Task: estimate the r2SCAN result for Ca3Ir2Ga4 intermetallic (#12).
Answer: energy above the convex hull 52 meV atom⁻¹, cohesive energy Ec 4.18 eV atom⁻¹, DOS(EF) 0.39 per eV per atom, unrenormalised electronic heat capacity coefficient 8.37 mJ/(mol K²), crystallographic density Dx 6.94 g cm⁻³ and energy of formation including the spin-orbit interaction -0.635 eV atom⁻¹

Task: estimate the r2SCAN result for Y6Si2SeS3 (C2/m).
Answer: energy above the convex hull 29 meV atom⁻¹, cohesive energy Ec 5.61 eV atom⁻¹, DOS(EF) 0.27 per eV per atom, unrenormalised electronic heat capacity coefficient 7.6 mJ/(mol K²) and crystallographic density Dx 4.58 g cm⁻³

Task: estimate the r²SCAN+rVV10 result for the bismuth tin sulfide BiSn2S4 (#166).
Answer: energy above the convex hull 112 meV atom⁻¹, cohesive energy Ec 3.50 eV atom⁻¹, DOS(EF) 0.60 per eV per atom, unrenormalised electronic heat capacity coefficient 9.87 mJ/(mol K²), crystallographic density Dx 5.54 g cm⁻³ and energy of formation including the spin-orbit interaction -0.344 eV atom⁻¹

Task: estimate the r2SCAN result for the dysprosium nickel germanide DyNiGe2 (#63).
Answer: energy above the convex hull 0.0 meV atom⁻¹, DOS(EF) 0.38 per eV per atom, unrenormalised electronic heat capacity coefficient 3.60 mJ/(mol K²) and crystallographic density Dx 8.72 g cm⁻³

Q: What does r2SCAN give for Sr2AgAu3Ga4 intermetallic (#115)?
A: The energy above the convex hull is 3 meV atom⁻¹, the cohesive energy Ec is 3.38 eV atom⁻¹, the DOS(EF) is 0.42 per eV per atom, the unrenormalised electronic heat capacity coefficient is 9.9 mJ/(mol K²), the crystallographic density Dx is 8.94 g cm⁻³ and the energy of formation including the spin-orbit interaction is -0.591 eV atom⁻¹.

Task: estimate the r2SCAN result for Ca2Au3Zn4Al intermetallic (#115).
Answer: energy above the convex hull 42 meV atom⁻¹, cohesive energy Ec 2.89 eV atom⁻¹, DOS(EF) 0.44 per eV per atom, unrenormalised electronic heat capacity coefficient 10.3 mJ/(mol K²), crystallographic density Dx 8.16 g cm⁻³ and energy of formation including the spin-orbit interaction -0.511 eV atom⁻¹

Q: What does r2SCAN give for RhPt2Ga2 (P-3m1)?
A: The energy above the convex hull is 32 meV atom⁻¹, the cohesive energy Ec is 5.10 eV atom⁻¹, the DOS(EF) is 0.19 per eV per atom, the unrenormalised electronic heat capacity coefficient is 2.25 mJ/(mol K²), the crystallographic density Dx is 13.63 g cm⁻³ and the energy of formation including the spin-orbit interaction is -0.577 eV atom⁻¹.

Task: estimate the r2SCAN result for the calcium yttrium selenide CaY4Se5 (#87).
Answer: energy above the convex hull 12 meV atom⁻¹, cohesive energy Ec 5.18 eV atom⁻¹, DOS(EF) 0.44 per eV per atom, unrenormalised electronic heat capacity coefficient 10.3 mJ/(mol K²) and crystallographic density Dx 5.44 g cm⁻³

Q: What does r²SCAN+rVV10 give for Sb2F13 (#2)?
A: The energy above the convex hull is 50 meV atom⁻¹, the cohesive energy Ec is 3.06 eV atom⁻¹, the DOS(EF) is 0.52 per eV per atom, the unrenormalised electronic heat capacity coefficient is 18.4 mJ/(mol K²), the crystallographic density Dx is 3.94 g cm⁻³ and the energy of formation including the spin-orbit interaction is -1.913 eV atom⁻¹.

Q: What does r2SCAN give for the lanthanum rhodium germanide La2RhGe6 (#164)?
A: The energy above the convex hull is 103 meV atom⁻¹, the cohesive energy Ec is 4.66 eV atom⁻¹, the DOS(EF) is 0.30 per eV per atom, the unrenormalised electronic heat capacity coefficient is 6.30 mJ/(mol K²) and the crystallographic density Dx is 7.49 g cm⁻³.

Q: What does r2SCAN give for Ti3Mo2 intermetallic (#139)?
A: The energy above the convex hull is 77 meV atom⁻¹, the cohesive energy Ec is 5.09 eV atom⁻¹, the DOS(EF) is 1.42 per eV per atom, the unrenormalised electronic heat capacity coefficient is 16.70 mJ/(mol K²) and the crystallographic density Dx is 6.87 g cm⁻³.
As measured, Ti0.6Mo0.4 (alloy, Im-3m) has a Sommerfeld coefficient of 6.1 mJ/(mol K²) (quenched, nominal composition, low-temperature specific heat).

Q: What does r2SCAN give for Zr2Fe3Ir (R-3m)?
A: The energy above the convex hull is 0.0 meV atom⁻¹, the cohesive energy Ec is 5.85 eV atom⁻¹, the DOS(EF) is 0.68 per eV per atom, the unrenormalised electronic heat capacity coefficient is 9.66 mJ/(mol K²), the crystallographic density Dx is 9.67 g cm⁻³ and the energy of formation including the spin-orbit interaction is -0.436 eV atom⁻¹.

Task: estimate the r2SCAN result for ZrNiCu intermetallic (#107).
Answer: energy above the convex hull 72 meV atom⁻¹, cohesive energy Ec 5.02 eV atom⁻¹, DOS(EF) 0.42 per eV per atom, unrenormalised electronic heat capacity coefficient 2.97 mJ/(mol K²) and crystallographic density Dx 8.01 g cm⁻³

Q: What does r2SCAN give for Ni2Pt5Zn (Pbam)?
A: The energy above the convex hull is 24 meV atom⁻¹, the cohesive energy Ec is 5.12 eV atom⁻¹, the DOS(EF) is 0.74 per eV per atom, the unrenormalised electronic heat capacity coefficient is 13.92 mJ/(mol K²), the crystallographic density Dx is 17.18 g cm⁻³ and the energy of formation including the spin-orbit interaction is -0.212 eV atom⁻¹.

Task: estimate the r²SCAN+rVV10 result for La2Y3ScTe6 (C2/m).
Answer: energy above the convex hull 46 meV atom⁻¹, cohesive energy Ec 4.98 eV atom⁻¹, DOS(EF) 0.65 per eV per atom, unrenormalised electronic heat capacity coefficient 18.4 mJ/(mol K²), crystallographic density Dx 6.27 g cm⁻³ and energy of formation including the spin-orbit interaction -1.576 eV atom⁻¹

Q: What does r²SCAN+rVV10 give for the lanthanum tin telluride La6SnTe5 (#12)?
A: The energy above the convex hull is 0.0 meV atom⁻¹, the cohesive energy Ec is 5.18 eV atom⁻¹, the DOS(EF) is 0.53 per eV per atom, the unrenormalised electronic heat capacity coefficient is 14.9 mJ/(mol K²), the crystallographic density Dx is 6.44 g cm⁻³ and the energy of formation including the spin-orbit interaction is -1.726 eV atom⁻¹.